## 8H-SiC [P63mc], B on Si's site, site 2b at 1/3 2/3 0.75
HSE results
remark: further charges may be stable
zero-phonon line (ZPL) for electron capture at q = 0: 2.18 eV
reorganization energy for electron capture by the q = 0 defect: 1.19 eV
mean energy of the phonons coupled to electron capture by a center of charge 0: 61 meV
lower bound on the HR factor for electron capture at charge 0: 19.3
classical NMP barrier (e⁻ capture, initial charge state 0): 0.21 eV
emission maximum assuming radiative electron capture by a center of charge 0: 0.99 eV

## tetragonal Ta2W [I4/mmm]
GGA-PBEsol results
electronic DOS in a window of about ±0.2 eV centered on the Fermi energy: 0.911 states/eV per atom
mean Fermi velocity ⟨vF⟩: 5.473 10⁵ m/s
Hill-averaged shear modulus GH: 66.86 GPa
VRH Young's modulus: 183.6 GPa
elastic modulus C11: 352.2 GPa
elastic modulus C12: 183.4 GPa